1. tetragonal BaCdAsF [P4/nmm], holes: r²SCAN with spin–orbit coupling thermoelectric power at 900 K and a carrier density of 1e+18 cm⁻³ 666 μV/K, thermoelectric power at 900 K and a carrier density of 1e+19 cm⁻³ 472 μV/K, thermoelectric power at 900 K and a carrier density of 1e+20 cm⁻³ 280 μV/K, thermoelectric power at 900 K and a carrier density of 1e+21 cm⁻³ 110 μV/K
2. monoclinic Cu(C4H4N2)(SCN) [P21], electrons: HSE06 with spin–orbit coupling (remark: The electrons are so heavy that they may hop rather than move in bands, which the calculation assumes) thermoelectric power at 900 K and a carrier density of 1e+18 cm⁻³ -812 μV/K, thermoelectric power at 900 K and a carrier density of 1e+19 cm⁻³ -614 μV/K, thermoelectric power at 900 K and a carrier density of 1e+20 cm⁻³ -415 μV/K, thermoelectric power at 900 K and a carrier density of 1e+21 cm⁻³ -213 μV/K